Crystal, Space group, Functional, Cell volume V (24 atoms) [Å³]
ZrTiZn10, C2/m, DFT (PBEsol), 354.8